2H-WS2 [P63/mmc] (-4.5% uniaxial strain along [1-100]) was studied in r²SCAN+D3(BJ), where its mean transverse strain equals 0.889 %. Within r2SCAN, MgHg6Te7 [R3m] (-1.6% uniaxial strain along [0001]) is found to have a mean transverse strain of 0.460 %. Within r2SCAN, MgCdZn2S4 [I-42m] (+1.5% uniaxial strain along [110]) is found to have a mean transverse strain of -0.468 %. tetragonal scheelite BiVO4 [I4_1/a] (-1% uniaxial strain along [001]) was studied in HSE06, where its mean transverse strain equals 0.300 %.